Compound & Symmetry & Method & Computed band gap [eV] \\
\hline
CaGe2F6 & C2/c & DFT (r2SCAN) & 4.74 \\
RbFePaO$_{5}$ (rubidium iron protactinium oxide) & No. 15 & hybrid DFT (HSE06) & 1.65 \\